Calculated properties

Task: estimate the DFT-r2SCAN result for ScKOCl$_2$ (P4/mmm).
Answer: total magnetic moment per atom 0.00 μ_B/atom

Q: What does r2SCAN+rVV10 give for K$_3$HTe (Pm-3m)?
A: The total magnetic moment per atom is 0.00 μ_B/atom.

Task: estimate the DFT-r2SCAN result for the copper zinc gallium phosphide Cu$_2$Zn$_2$Ga$_3$P$_5$ (I-4m2).
Answer: total magnetic moment per atom 0.00 μ_B/atom

Q: What does DFT-r2SCAN give for the cesium mercury palladium fluoride Cs$_2$HgPdF$_6$ (P4/mmm)?
A: The total magnetic moment per atom is 0.00 μ_B/atom.

Q: What does DFT-r2SCAN give for the barium bismuth tantalum oxide Ba$_2$BiTaO$_6$ (C2/m)?
A: The total magnetic moment per atom is 0.00 μ_B/atom.

Q: What does DFT-r2SCAN give for HfMn (Pm-3m)?
A: The total magnetic moment per atom is 1.19 μ_B/atom.

Task: estimate the DFT-r2SCAN result for the tantalum manganese phosphide TaMnP (P-62m).
Answer: total magnetic moment per atom 0.24 μ_B/atom

Q: What does DFT-PBE give for the lithium iron oxide Li$_5$FeO$_4$ (Aea2)?
A: The total magnetic moment per atom is 0.00 μ_B/atom.

Q: What does r2SCAN+U give for the iron vanadium oxide Fe$_4$V$_3$O$_{13}$ (R3m)?
A: The total magnetic moment per atom is 0.05 μ_B/atom.

Task: estimate the r2SCAN+rVV10 result for La$_4$AsO$_4$I (Cmmm).
Answer: total magnetic moment per atom 0.00 μ_B/atom

Q: What does r2SCAN+D4 give for the platinum aluminum bromide Pt$_2$AlBr$_7$ (P-1)?
A: The total magnetic moment per atom is 0.00 μ_B/atom.

Task: estimate the DFT-HSE06 result for Rb₂KBiF₆ (C2/m, no. 12).
Answer: total magnetic moment per atom 0.00 μ_B/atom

Task: estimate the r2SCAN+U result for the calcium molybdenum fluoride CaMoF$_6$ (Fm-3m).
Answer: total magnetic moment per atom 0.00 μ_B/atom

Q: What does r2SCAN+D4 give for Lu2CI2 (R-3m)?
A: The total magnetic moment per atom is 0.00 μ_B/atom.

Task: estimate the DFT-HSE06 result for LiCuIn2S4 (I-4).
Answer: total magnetic moment per atom 0.00 μ_B/atom

Task: estimate the DFT-r2SCAN result for YNi$_6$Sn$_2$ intermetallic (P6mm).
Answer: total magnetic moment per atom 0.08 μ_B/atom

Q: What does r2SCAN+rVV10 give for PaSiAs (I4/mmm)?
A: The total magnetic moment per atom is 0.00 μ_B/atom.

Q: What does DFT-PBE give for alpha-tungsten monoboride (I4$_1$/amd)?
A: The total magnetic moment per atom is 0.00 μ_B/atom.

Q: What does DFT-r2SCAN give for ordered Hf$_{0.25}$Ti$_{0.75}$N (Pm-3m)?
A: The total magnetic moment per atom is 0.00 μ_B/atom.

Q: What does DFT-r2SCAN give for double perovskite YBa$_2$SbO$_6$?
A: The total magnetic moment per atom is 0.00 μ_B/atom.

Q: What does DFT-r2SCAN give for the cesium potassium beryllium oxide CsKBe$_2$O$_3$ (C2/m)?
A: The total magnetic moment per atom is 0.00 μ_B/atom.

Q: What does DFT-r2SCAN give for the copper indium fluoride CuInF$_6$ (R-3)?
A: The total magnetic moment per atom is 0.00 μ_B/atom.

Q: What does r2SCAN+U give for the manganese titanium oxide MnTiO$_4$ (P2$_1$/m)?
A: The total magnetic moment per atom is 0.00 μ_B/atom.

Q: What does DFT-r2SCAN give for V$_2$FeNiLiO$_8$ (P-1)?
A: The total magnetic moment per atom is 0.00 μ_B/atom.